crystal, space group, theory, remark, result
Ta2CrMn3, "R-3m, #166", WC, -, total magnetic moment per formula unit 2.77 Bohr magnetons
Ir3Fe, Cmcm, HSE06, -, total spin moment per formula unit 0.00 μB
NaO3, "Imm2, #44", PBE, -, magnetic moment 0.00 μB per formula unit
Sr7Ga16CrTe16Se16, "P2, #3", r2SCAN, the magnetic order is undecided, total magnetic moment per formula unit 4.00 Bohr magnetons